Computed values

crystal & space group & method & r2SCAN gap without the coupling [eV] \\
\hline
NaIn$_2$F$_7$ & Cmmm, #65 & DFT (r2SCAN) & 4.69 \\
PNH3F5 & P21/c & DFT (r2SCAN) & 8.63 \\
Sr$_4$CeHfO$_8$ & P2/m, #10 & DFT (r2SCAN) & 2.66 \\